DFT results

When Ca2MoCu [Pmma] is calculated with r²SCAN, the unit cell volume is 2202 Å³ and the number of atoms in the cell is 80.
When Hg6MgZnS6Se2 [Cm] is calculated with r²SCAN, the conventional cell volume is 820.5 Å³ and the number of formula units Z is 2.
When HfPt [P2_1/m] is calculated with vdW-DF2, the unit cell volume is 81.24 Å³ and the number of atoms in the cell is 4.
We ran r²SCAN on Ca2IrPt3 [R-3m] and found that its cell volume (hexagonal axes) is 331.0 Å³ and its number of atoms in the cell is 18.